1. trigonal Gd2Fe5Si8 (No. 164): PBE+U largest spin moment on one atom 6.910 μB
2. monoclinic RbW2SbO8 (No. 9): r²SCAN+rVV10 change of the mean refractive index with pressure 45.88 10⁻³ per GPa, largest stress-optic coefficient 16.09 per TPa, largest acousto-optic figure of merit for longitudinal sound 147.8 10⁻¹⁵ s³/kg, largest Brillouin figure n⁷p²/ρv 2810.9 10⁻⁹ m² s/kg
3. HfZrC2 (P4/mmm): r2SCAN density 9.54 g/cm³, energy above competing phases 5 meV/atom, cohesive energy 7.86 eV/atom, states at Fermi level 0.12 per eV per atom
4. rhombohedral ordered CsBa0.5Sr0.5I3 (No. 146): HSE06 computed least direct gap 4.88 eV
5. zinc-blende CdTe (F-43m): PET-MAD-S 1.6 (machine-learned potential) mean lattice thermal conductivity at 300 K 5.807 W/(m K), mean lattice thermal conductivity at 300 K with a single isotope of each element 5.930 W/(m K) [experiment: thermal conductivity = 5.85 W/(m K) (sphalerite, 300 K)]
6. tetragonal K2PdBr5 (No. 124): r²SCAN+rVV10 largest atomic moment 0.14 μB, magnetisation 0.00 T
7. Zn2NCl (R3m), sheet, 1 layer: PBE+D3(BJ) cleavage energy 0.3 J/m²
8. ATO-GaPO4 with Ge substitution and a charge-balancing H⁺: r²SCAN-D4 binding of NH3 123 kJ/mol, binding of H2O 83.4 kJ/mol, density 3.01 g/cm³
9. L12 scandium trialuminide, under an applied pressure of 12 GPa: LDA computed band gap 0.0 eV
10. orthorhombic LiAlTcO4 (No. 44): r2SCAN energy of formation -2.3 eV per atom
11. Na3NiO3 (Cmc21), transition: Néel: PBE force theorem Curie-Weiss temperature by the force theorem -551 K, magnon bandwidth by the force theorem 172 meV, magnon speed by the force theorem 74.1 km/s
12. NbIn (I41/amd): PET-MAD-S 1.6 (machine-learned potential) volume 20 Å³ per atom
13. rhombohedral K2MnIrO6 (No. 146): r2SCAN energy above competing phases 62 meV/atom
14. orthorhombic CsPbBi (No. 20): r2SCAN volume 44 Å³ per atom
15. cubic Ir2N (No. 225): PBE density of states within about 0.2 eV of the Fermi level 0.635 states/eV per atom, mean Fermi velocity 5.573 10⁵ m/s
16. C15b Laves phase MgCu4Sn: PBE shear modulus 55.3 GPa, Young's modulus 140 GPa